DFT results

C16H4F6P2O2 (P-1) was studied in r²SCAN+rVV10, where its volume of the unit cell (30 atoms) equals 346.1 Å³.
Within PBEsol, BiInAs2 (R3m) is found to have a volume of the unit cell (hexagonal axes) of 294.0 Å³ and a number of atoms in the cell of 12.
Within PBEsol, HfSnO4 (Pmmm) is found to have a volume of the unit cell of 147.5 Å³ and a number of atoms in the cell of 12.
Within HSE06, Zr3VO (Pm-3m) is found to have a volume of the unit cell of 85.99 Å³, a number of formula units Z of 1 and a volume per atom of 17.20 Å³.
Within r²SCAN, Hf2TiFe6Sn3 (Immm) is found to have a volume of the unit cell of 341.6 Å³ and a number of atoms in the cell of 24.
AuSn2In2 (C222) was studied in r²SCAN+D3(BJ), where its volume of the unit cell (20 atoms) equals 490.5 Å³.
Nd2NCl2F (Ibam) was studied in r²SCAN, where its volume of the unit cell equals 464.2 Å³ and its number of formula units Z equals 4.
Nb2Al (P42/mnm) was studied in r²SCAN+rVV10, where its volume of the unit cell equals 509.4 Å³, its number of atoms in the cell equals 30 and its volume per atom equals 16.98 Å³.
Ag3Sn2Ge3P6 (I-43m) was studied in r²SCAN, where its volume of the unit cell (56 atoms) equals 1172 Å³.
Within AM05, LuZrN2 (P4/mmm) is found to have a volume of the unit cell of 49.19 Å³ and a number of formula units Z of 1.
rock salt germanium(II) selenide (Fm-3m) was studied in PW91, where its volume of the unit cell (Z = 4) equals 180.9 Å³ and its volume per atom equals 22.61 Å³.
C10H6F2N4 (P-1) was studied in r²SCAN+D3(BJ) (remark: doubtful: the cell isn't fully relaxed), where its volume of the unit cell equals 443.1 Å³, its number of formula units Z equals 2 and its volume per atom equals 10.07 Å³.